First-principles data

monoclinic BaSrMgGa2Bi4 in No. 8 by DFT (r2SCAN) -> unit-cell volume (18 atoms) 560.9 Å³
tetragonal Pb4S2SeTe in No. 121 by vdW-DF3-opt2 -> unit-cell volume 627.5 Å³, number of formula units Z 2